Simulation summary

compound; space group; method; result
C12H16BrNO3; P-1; r2SCAN with spin–orbit coupling; "valence-band spin splitting 0.00 meV; spin-splitting coefficient αVB 0.00 eV Å; spin-splitting energy ΔE (CB) 0.00 meV; k-linear conduction-band spin-splitting coefficient 0.00 eV Å"
Cs1 Mn1 S3 Y1; Cmcm, No. 63; r2SCAN+rVV10 shifted to the HSE06 gap; "direct absorption onset at α = 1 μm⁻¹ 3.34 eV; computed E_onset − Eg 0.20 eV; direct absorption onset at α = 10 μm⁻¹ 3.84 eV; direct optical absorption coefficient α at λ = 589 nm 0.00 per μm; limiting efficiency of a 0.5-micrometre-thick solar cell based on the direct absorption spectrum 2.0 %"
nickel bromide (0001) with a barium bismuthate (20-1) overlayer; -; r2SCAN+rVV10 with HSE06 band edges; "valence band offset (film relative to the substrate) 2.09 eV; conduction band offset (film relative to the substrate) -0.60 eV"
Ag2 Bi2 Ca1; Cmcm, No. 63; r2SCAN+rVV10; "elastic stiffness C11 82.3 GPa; elastic stiffness C12 34.6 GPa; elastic stiffness C13 40.0 GPa; elastic stiffness C22 58.7 GPa; elastic stiffness C23 39.5 GPa; elastic stiffness C33 81.2 GPa"
TiTa2CrN4; R3m; LDA; magnetic moment per atom 0.23 μB per atom
cubic CaMn7O12; -; HSE06; maximum magnitude of the atomic-sphere moment μ(Mn) 3.43 μB
C8H6Cl2Cu2N4; P21/c, No. 14; r2SCAN+rVV10; "shear modulus 8.1 GPa; modulus of elasticity 21.6 GPa; Poisson's ratio σ 0.33; density 2.38 g/cm^3; bulk modulus 20.4 GPa; universal anisotropic index 7.4"
C2 Cs1 O6 Tb1; C2/c, No. 15; r2SCAN shifted to the HSE06 gap; "long-wavelength index of refraction 1.67; clamped-ion dielectric permittivity ε(∞) 2.79; refractive index at 589 nm 1.69; Δn(λ → ∞) 0.093; birefringence at a wavelength of 589 nm 0.097; Abbe number Vd 60"